Simulation summary

Calculations on monoclinic Ba2PbBrCl5 (Cm, no. 8) with DFT-r2SCAN yield a magnetic moment of 0.00 μB per atom.
Calculations on Na2CuSbSe3 (P213) with r2SCAN+rVV10 yield a magnetic moment of 0.00 μB per atom.
With r2SCAN+rVV10, we obtain for RbTaS3 (P63mc) a magnetic moment of 0.00 μB per atom.
Calculations on Ag2MgF8 (C2/m) with DFT-r2SCAN yield a magnetic moment of 0.00 μB per atom.
With DFT-r2SCAN, we obtain for trigonal LiMg2MnH6 (P-3m1, no. 164) a magnetic moment of 0.00 μB per atom.
With DFT-PBE, we obtain for TlBeF3 (Pnma) a magnetic moment of 0.00 μB per atom.
With DFT-PBE, we obtain for orthorhombic Lu2ScO4Br (Cmcm, no. 63) a magnetic moment of 0.00 μB per atom.
With DFT-PBE, we obtain for monoclinic Pb2O(TeO3) (C2/m, no. 12) a magnetic moment of 0.00 μB per atom.